compound & space group & case & method & result \\
\hline
WOCl$_{4}$ (tungsten oxytetrachloride) & I4, #79 & +1% biaxial strain parallel to (001) & DFT-LDA & elastic strain energy 0.547 meV per atom; ⟨σ$_{∥}$⟩ (tension positive) 0.454 GPa \\
RuNi4Al5 & P4/mmm & +1.5% uniaxial strain along [001], other dimensions held & SevenNet-l3i5 (machine-learned potential) & elastic strain energy 1.768 meV per atom; stress along the uniaxial loading direction (positive for tension) 2.994 GPa \\